Computed values

crystal; symmetry; case; method; remark; result; experiment
CuNiIrBa; R3m; +0.8% biaxial strain parallel to (0001); HISS; doubtful; mean magnitude of the group velocity on the Fermi surface 6.176 10⁵ m/s; -
Zn₂CdMgSe₄; P4̄2m; -; DD-RSH-CAM+SOC; -; theoretical minimum vertical band gap 2.758 eV; -
CdMnSrP; P4/nmm; in the SrMnZnP lattice; r2SCAN meta-GGA; -; "electronic DOS in a window of about ±0.2 eV centered on the Fermi energy 0.547 states/eV per atom; spin polarisation near the Fermi level -21.89 %; max. atomic spin moment ms 2.092 μ_B"; -
amorphous Ge42S33Se25; -; -; r2SCAN with HSE06's shift; "a learned potential made the glass; this method failed a lab check: Tauc gap, between like materials"; theoretical Tauc optical gap 1.466 eV; -
Ca3LaMn4O12; Pm; -; r2SCAN+U; -; theoretical band gap Eg of the nonmetallic spin channel 2.96 eV; -
IrLaPF; P4/nmm; -; r2SCAN meta-GGA; -; "D(EF) with spin-orbit interaction 0.08 per eV per atom; atomization energy per atom with SOC 5.91 eV/atom"; -
TaAlBa₂O₆; Fm3̄m; at a pressure of 5 GPa; r2SCAN meta-GGA; without LO-TO splitting; highest optical phonon frequency at Γ 813 cm-1; -
PbNaBrF₂; P4mm; -; r2SCAN meta-GGA; -; "theoretical minimum vertical gap between the valence and conduction bands 4.25 eV; theoretical Eg^SOC 3.38 eV"; -
Ti2WSi6; C222; -; r2SCAN meta-GGA; -; "reflectance dip wavelength 630 nm; R at the reflectance dip 43 %"; -
PtRh₂Fe₃; P4/mmm; -; r2SCAN meta-GGA; -; "electric field gradient (EFG) Vzz at rhodium nuclei 3.70 ×10²¹ V/m²; asymmetry parameter of the electric field gradient at Rh 0.00"; -
C₄H₆ClLiO₆; P1̄; hole-type charge carriers; r2SCAN + spin-orbit coupling; The holes are so heavy that they may hop rather than move in bands, which the calculation assumes; "Seebeck coefficient (1e+18 cm⁻³ doping, 300 K) 822 μV K⁻¹; Seebeck coefficient (1e+19 cm⁻³ doping, 300 K) 623 μV K⁻¹; Seebeck coefficient (1e+20 cm⁻³ doping, 300 K) 425 μV K⁻¹; Seebeck coefficient (1e+21 cm⁻³ doping, 300 K) 224 μV K⁻¹"; -
Ga₄Mn₅V; P4/mmm; -; r2SCAN meta-GGA; -; "C11 107 GPa; C12 73.3 GPa; C13 65.8 GPa; C33 121 GPa; C44 62.0 GPa; C66 85.7 GPa"; -
SnCdTl₂O₆; R3; -; r2SCAN shifted to the HSE06 gap; -; "static refractive index n(0) 2.32; high-frequency relative permittivity 5.38; refractive index at 589 nm 2.57; Δn (long-wavelength limit) 0.091; Δn(589 nm) 0.069; absorption threshold for vertical transitions at α = 1 μm⁻¹ 1.60 eV"; -
beta-GaS; P63/mmc; holes; HSE06 + spin-orbit coupling; -; "Seebeck coefficient (1e+18 cm⁻³ doping, 900 K) 622 μV K⁻¹; Seebeck coefficient (1e+19 cm⁻³ doping, 900 K) 424 μV K⁻¹; Seebeck coefficient (1e+20 cm⁻³ doping, 900 K) 228 μV K⁻¹"; -
Cd₃Na₂O₄; C2/m; -; r2SCAN meta-GGA; -; "Bader partial charge averaged over Na sites 0.85 e; Bader partial charge averaged over Cd sites 1.17 e; Bader partial charge averaged over O sites -1.30 e"; -
PtOsLa₄Br₂; P2/m; -; r2SCAN+rVV10; -; ⟨ε2^inter⟩ (800–2500 nm) 16; -
RhCr; Pmma; -; SCAN; doubtful: it includes the strain energy of another functional's geometry; E_form 0.0 eV/atom; -
CuRu₃Sc₂; R3̄m; -; r2SCAN meta-GGA; -; DOS at the Fermi level 0.92 per eV per atom; -
KErIn2Br6; R3; -; r2SCAN+rVV10; -; "m*_DOS (electrons) 3.8 m_e; effective density of states in the conduction band at 300 K 1.9e+20 per cm³; energy difference between the first and second conduction bands 0.12 eV; effective hole mass 3.4 m_e; valence band DOS mass 3.5 m_e; Nv at 300 K 1.6e+20 per cm³"; -
MgCa₂Se₃; Immm; -; MACE-MPA-0 (machine-learned potential); -; lowest zone-center optical phonon frequency (negative if imaginary) -33.62 cm-1; -
C6H6Cl2CuN4; P-1; -; r2SCAN+rVV10 shifted to the HSE06 gap; -; "static refractive index n(0) 1.78; high-frequency relative permittivity 3.15; refractive index at 589 nm 1.81; Δn (long-wavelength limit) 0.418; Δn(589 nm) 0.455; Abbe value 28"; -
Fm-3m Cu(111) on Fm-3m K2Te(111); -; -; r2SCAN+rVV10 with HSE06 band edges; this method failed a lab check: a barrier's change between two metals on one substrate; "electron barrier height 0.393 eV; hole barrier height 2.39 eV"; -
Cu₃RhLa₂Ge₄; P4̄m2; -; r2SCAN meta-GGA; -; "La 5d electron count per atom (filled states) 2.2; centroid of the occupied La 5d PDOS (EF = 0) -2.70 eV; La 4f electron count per atom (filled states) 0.2; centroid of the occupied La 4f PDOS (EF = 0) -1.95 eV; Rh 4d electron count per atom (filled states) 8.4; centroid of the occupied Rh 4d PDOS (EF = 0) -2.55 eV"; -
Au(111) on SiO2(001) (α-cristobalite structure); -; -; r2SCAN+rVV10 with HSE06 band edges; -; electron barrier height 3.84 eV; Au on SiO2 (amorphous): Schottky barrier for electrons = 4.2 eV (film)